{"formula": "ScWCu2C", "sg": "R-3m", "xc": "r2SCAN meta-GGA", "total spin moment per formula unit [μB]": 0.00}
{"formula": "Cu2MnGaS4", "sg": "I-42m", "xc": "r2SCAN meta-GGA", "net magnetic moment per formula unit [μB]": 4.0}
{"formula": "tetragonal dichromium boride", "xc": "r2SCAN meta-GGA", "magnetic moment per formula unit [μB]": 0.00}
{"formula": "NaV2HSe2", "sg": "P4/mmm", "xc": "r2SCAN+rVV10", "net moment per formula unit [μB]": 0.00}
{"formula": "Ruddlesden-Popper SrLa2Al2O7", "sg": "I4/mmm", "xc": "PBE0", "total magnetic moment [μB/formula unit]": 0.00}
{"formula": "Ir8Pt2Be3Ga7", "sg": "P4mm", "xc": "r2SCAN meta-GGA", "total magnetic moment per formula unit [μB]": 0.00}
{"formula": "CeYbSe3", "sg": "Cmcm", "xc": "r2SCAN+rVV10", "magnetic moment [μB per formula unit]": 0.00}
{"formula": "Ni5Al3", "sg": "Cmmm", "xc": "DFT (PBE)", "magnetic moment per formula unit [μB]": 0.00}
{"formula": "Ce3ONSe2", "sg": "C2/m", "xc": "r2SCAN meta-GGA", "net magnetic moment per formula unit [μB]": 3.00}
{"formula": "HfAg3", "sg": "P4/mmm", "xc": "r2SCAN+D4", "magnetic moment per formula unit [μB]": 0.00}
{"formula": "TiIr2O6", "sg": "P-421m", "xc": "r2SCAN meta-GGA", "remark": "the magnetic order is undecided", "magnetic moment [μB/formula unit]": 0.71}
{"formula": "Bi2SnSe4", "sg": "R-3m", "xc": "r2SCAN+rVV10", "magnetic moment [μB per formula unit]": 0.00}
{"formula": "AlUO3", "sg": "Pm-3m", "xc": "r2SCAN+U", "total magnetic moment per formula unit [μB]": 0.00}
{"formula": "Mn2AsPSe8", "sg": "P-1", "xc": "HSE06 hybrid DFT", "remark": "another spin order may be lower", "total spin moment [μB per formula unit]": 4.83}
{"formula": "Ca6La6ScGa12Hf6SbO48", "sg": "R-3", "xc": "r2SCANh", "total magnetic moment [μB/formula unit]": 0.00}
{"formula": "MoVS4", "sg": "P-3m1", "xc": "DFT-LDA", "magnetic moment per formula unit [μB]": 0.20}